Computed values

At the DFT-r2SCAN level, La3Zn2In3 in Immm, #71 shows a volume-normalized absorption cross section of a small nanosphere in water (400–700 nm) of 16 μm²/μm³ and a volume-normalized absorption cross section of a small nanosphere in water (700–1350 nm) of 4.5 μm²/μm³.

At the DFT-r2SCAN level, melt-quenched amorphous CoZrB (atomic ratio Co:Zr:B = 63:15:22) (remark: a learned potential made the glass) shows a harmonic vibrational heat capacity per unit mass at 500 K of 0.442 J g⁻¹ K⁻¹ and a harmonic vibrational heat capacity per unit mass at 600 K of 0.450 J g⁻¹ K⁻¹.

According to r2SCAN+rVV10, Ca3Se2S in P-3m1, #164 (at a temperature of 600 K) has a third-order force as a percentage of the second-order force for classical thermal displacements of 25, a four-phonon scattering as a percentage of all scattering of heat-carrying phonons of 16 and a percentage contribution of tunneling to thermal conductivity of 5.

At the r2SCAN shifted to the HSE06 gap level, MgAl(HPO4)(PO4)·2H2O in P21 shows a n (λ = 589 nm, E at 42° to a) of 1.53, a refractive index at 589 nm at 29° to the c axis of 1.54 and a RI at 589 nm (along b) of 1.56.